DFT results

WC predicts that FePt2Ni in #123 has a volume of the conventional unit cell of 52.99 Å³ and a number of atoms in the cell of 4.
r²SCAN+rVV10 predicts that W4S3Se2Te3 in Pm has a unit cell volume (12 atoms) of 276.8 Å³ and a volume per atom of 23.07 Å³.
r2SCAN gives SrCoGe in #62 a unit cell volume of 289.1 Å³ and a number of atoms in the cell of 12.
r²SCAN+D4 predicts that SbTe4SI3 in P21/m has a unit cell volume of 653.8 Å³ and a number of atoms in the cell of 18.
AM05 predicts that TiPdCuIn in #216 has a unit-cell volume (16 atoms) of 246.4 Å³ and a volume per atom of 15.40 Å³.
r²SCAN+rVV10 predicts that CaThIr in #63 has a cell volume V (Z = 12) of 1069 Å³.
r²SCAN+SOC predicts that Ir2SnPb3 in Pn-3m has a volume of the unit cell (Z = 2) of 282.5 Å³.
PBEsol gives Ga3Al2N5 in #8 a unit cell volume of 220.1 Å³ and a number of formula units Z of 2.